First-principles data

[PBEsol] HgSn4SeTe4 in I4mm, #107: mean atomic volume = 29 Å³ per atom
[r2SCAN] farringtonite Mg3P2O8: average atomic basin volume of magnesium from Bader analysis = 5.0 Å3, average atomic basin volume of phosphorus from Bader analysis = 2.7 Å3, average atomic basin volume of oxygen from Bader analysis = 16.9 Å3
[HSE06] AlN in P63mc, Sn migration by the interstitial mechanism, wurtzite, charge 0 (remark: r2SCAN's barrier changed by +0.33 eV from the smaller supercell to the larger, so it may not be converged in the cell's size): E_mig within the (0 0 1) plane = 1.29 eV
[HSE06] FeYC in P42/mmc, #131, Lu_Y defect, 1 out of 8 (remark: doubtful): substitutional energy = 0.1 eV
[r2SCAN] Mo3ZnBa4O12 in Im-3m, #229: mean atomic volume = 13 Å³ per atom
[r2SCAN] SnIn2Pd8 in C2/m, #12: electronic density of states N(EF) with SO coupling = 0.44 per eV per atom
[PBEsol] Y6WO12 in R-3, -3% biaxial strain in the (11-20) plane: strain energy = 20.28 meV per atom, avg. in-plane stress (+ = tension) = -8.428 GPa
[r2SCAN] SrAg2GeSe2S2 in C2: elastic constant C46 = -0.4 GPa
[r2SCAN+rVV10] Sn3SeS2 in C2/c, #15: n(Sn 5s) per atom summed over filled states = 1.9, occupied Sn 5s band centre relative to EF = -6.35 eV, n(Sn 5p) per atom summed over filled states = 1.7, n(Se 4p) per atom summed over filled states = 4.5, occupied Se 4p band centre relative to EF = -3.84 eV, n(S 3p) per atom summed over filled states = 4.6
[r2SCAN+rVV10] amorphous Y67Hf25Si8 oxynitride with 12% N (remark: a learned potential made the glass): mass per unit volume = 6.064 g/cm^3, Young's modulus E = 107 GPa, mean number of nearest neighbours around a cation = 5.91, average bond length = 2.221 angstrom, formation energy = -3.48 eV per atom
[r2SCAN] Nb4SiC3 MAX phase: bulk modulus B = 253 GPa
[r2SCAN] Zn2Tl2RbF7 in I4/mmm, #139: average atomic basin volume of rubidium from Bader analysis = 21.4 Å3, average atomic basin volume of thallium from Bader analysis = 27.9 Å3, average atomic basin volume of zinc from Bader analysis = 8.4 Å3, average atomic basin volume of fluorine from Bader analysis = 13.2 Å3